r2SCAN gives MoRhIr2 in Ama2 a bulk resistivity times mean free path along the axis where the product is largest of 10.8 ×10⁻¹⁶ Ω m².
r2SCAN predicts that Mn6Ni16Si7 G-phase has an rms vibrational amplitude of manganese along a single axis at T = 0 K of 0.046 Å, an rms vibrational amplitude of nickel along a single axis at T = 0 K of 0.039 Å and an rms vibrational amplitude of silicon along a single axis at T = 0 K of 0.046 Å.
HSE06 gives Cu2SiSe3 in Cmc2_1, orthorhombic an ε_inf of 7.95, a refractive index n of 2.82, a birefringence magnitude of 0.141, a R (below E_g) of 0.227 and an optical polarizability of 20.7 Å³ per formula unit.
r2SCAN gives the (11-20) surface of Sr6ScGa(BO3)6 in R-3 (ending in SrO over Sr, from the bulk band edges) a surface electron affinity of -1.04 eV.
r2SCAN predicts that Na2CoF4 in Pbam (remark: the magnetic order is undecided) has a magnetic moment per atom of 0.00 μ_B/atom.
r2SCAN gives the (100) surface of BaO3 in Aea2 (ending in O over BaO, from the bulk band edges) a surface electron affinity of 0.91 eV.
r²SCAN+rVV10 predicts that Tl5Ca3Cl12 in P-62m has a bare conduction-electron plasma energy E_p of 1.14 eV, a lowest unscreened intraband plasma energy over electric-field directions of 0.66 eV, a lowest-energy plasmon of 0.90 eV, a spectral width of the transmission window above the plasmon of 0.93 eV, a solar absorptance of an opaque sample of 88 % and a visible light transmission (VLT) through a 10 nm film of 95 %.
r²SCAN, of the electrons alone, at long wavelengths gives InAlSb2 in P-4m2, tetragonal a birefringence magnitude of 0.005 and a refractive index n of 3.461.
r2SCAN predicts that lithium tetrahydroberyllate in P2_1/c, monoclinic has an elastic tensor component C46 of -2.6 GPa.
r²SCAN+U predicts that Ti3O4 in I4_1md, tetragonal has a bulk modulus B of 176 GPa.
r2SCAN gives Bi3Rh3O11 in Pn-3, cubic a V/N of 11.9 Å3/atom.
HSE06 predicts that RbYHgO3 in P2_1/m, monoclinic has a computed electronic band gap of 3.71 eV.
r2SCAN predicts that HfNbMoAl in F-43m, cubic has a CIE L* of 75, a CIELAB a* (+ red, − green) of 6, a CIELAB b* (+ yellow, − blue) of -6 and a C* (CIELAB color) of 8.
r2SCAN predicts that Au3Cu5 in Cmmm (+1.2% biaxial strain in the (001) plane) has a lowest Γ-point phonon frequency excluding acoustic modes (imaginary reported as negative) of 63.75 cm⁻¹.
HSE06+SOC gives In0.875Ga0.125Sb/InAs0.1875Sb0.8125 on In0.875Ga0.125Sb(001) (remark: a layer has next to no gap) a conduction band offset (InAs0.1875Sb0.8125 relative to In0.875Ga0.125Sb) of -0.166 eV, a valence band offset (In0.875Ga0.125Sb relative to InAs0.1875Sb0.8125) of 0.058 eV, a computed bandgap of In0.875Ga0.125Sb of 0.051 eV and a computed bandgap of InAs0.1875Sb0.8125 of -0.057 eV.
r²SCAN with HSE06 band edges gives O-site Cl (ClO) in X1-lutetium oxyorthosilicate (Wyckoff 4e, x = 0.29, y = 0.06, z = 0.3) a PL band width W(300 K) for hole capture by the -1 state of 0.85 eV.
r2SCAN predicts that Sc6PSe2S3 in C2/m, monoclinic has a Fermi-level density of states of 0.39 per eV per atom.
r²SCAN+rVV10 predicts that CdIn4Sb4S in I-4, tetragonal has a mass density of 5.55 g/cm³, a ΔE vs. competing phases of 73 meV atom⁻¹ and a cohesive energy of 2.86 eV/atom.
r²SCAN+rVV10 with HSE06 band edges gives Sb-site Al (AlSb) in antimony triselenide in C2/m, monoclinic (4i site at (0.3, 0, 0.86), under the growth conditions most favorable for the defect) (remark: further charges may be stable) an energy of formation for net charge 0 with the electron chemical potential at the VBM of -0.01 eV.
PBEsol gives the (110) surface of ZnO2 in Pa-3 (6.9 Å film) a surface IP of 5.63 eV.
r2SCAN predicts that Ir3ZnIn2 in P4/mmm, tetragonal has an abs. cross section per particle volume (small sphere in water, 400–700 nm) of 16 μm²/μm³ and an abs. cross section per particle volume (small sphere in water, 700–1350 nm) of 6.4 μm²/μm³.
r²SCAN shifted to the HSE06 gap predicts that Ba2TmSbO6 in Fm-3m has a direct absorption onset at α = 10 μm⁻¹ of 6.74 eV, a 589 nm absorption coefficient due to k-conserving transitions of 0.00 per μm and a theoretical maximum power conversion efficiency of a 0.5 μm thick solar cell from direct absorption of 0.0 %.
LDA gives Ag2ClI in P3m1, trigonal (remark: without LO-TO splitting) a highest optical phonon frequency at Γ of 208 cm⁻¹.
r2SCAN predicts that Ti3Ta2C4 in C2/m, monoclinic has a bare conduction-electron plasma energy E_p of 3.29 eV, a lowest unscreened intraband plasma energy over electric-field directions of 2.81 eV, a lowest-energy plasmon of 22.88 eV, a solar absorptance of an opaque sample of 48 %, a visible light transmission (VLT) through a 10 nm film of 22 % and a hyperbolic bandwidth of 0.00 eV.